DFT results

LDA run on orthorhombic GeS finished: unit cell volume (8 atoms) = 152.2 Å³
r2SCAN+U+rVV10 run on monoclinic Hg2MnI6 (P2/c) finished: cell volume V = 723.1 Å³, number of atoms in the cell = 18
r²SCAN run on tetragonal Ag2InGaTe4 (I-4) finished: cell volume = 517.5 Å³, number of formula units Z = 2, volume per atom = 32.34 Å³
PBEsol run on tetragonal Sr2Pd3ZnAl4 (P-4m2) finished: volume of the unit cell = 197.7 Å³, number of atoms in the cell = 10
PBEsol run on hexagonal YRu2Cd3 (P6/mmm) finished: cell volume (Z = 1) = 116.4 Å³
r2SCAN+rVV10 run on tetragonal Ba2EuO2I2 (I4/mmm) finished: unit-cell volume = 390.7 Å³, number of atoms in the cell = 14, volume per atom = 27.91 Å³
PET-OMAD-S (machine-learned potential) run on tetragonal Cu2CdSnTe4 (I-42m) finished: unit-cell volume (Z = 2) = 473.4 Å³
GFN1-xTB (tight binding) run on CuPt-ordered In2PAs (R3m) finished: unit cell volume (hexagonal axes) = 326.8 Å³, number of formula units Z = 3
SevenNet-l3i5+D3(BJ) (machine-learned potential) run on monoclinic SnSiO4 (P2) finished: unit-cell volume (18 atoms) = 249.9 Å³
r2SCAN+rVV10 run on rhombohedral ScGe2SbTe6 (R3) finished: unit cell volume (hexagonal axes, Z = 3) = 960.3 Å³, volume per atom = 32.01 Å³
r2SCAN+rVV10+SOC run on SbAs3S2Se4 (Cm) finished: conventional cell volume (20 atoms) = 489.3 Å³, volume per atom = 24.46 Å³
r²SCAN run on orthorhombic Ca6NiPd2In3 (Cmmm) finished: volume of the conventional unit cell = 587.9 Å³, number of atoms in the cell = 24, volume per atom = 24.49 Å³
MACE-MPA-0 (machine-learned potential) run on orthorhombic ZrV2Nb2N5 (Imm2) finished: volume of the unit cell = 208.8 Å³, number of atoms in the cell = 20, volume per atom = 10.44 Å³
r²SCAN run on monoclinic Mn2Cr3S6 (C2/m) finished: cell volume V (22 atoms) = 386.1 Å³, volume per atom = 17.55 Å³
LDA run on cubic Sc3Ga (Pm-3m) finished: conventional cell volume (4 atoms) = 77.32 Å³
PET-MAD-S 1.6 (machine-learned potential) run on tetragonal K2O (P42/mnm) finished: unit cell volume (Z = 2) = 152.9 Å³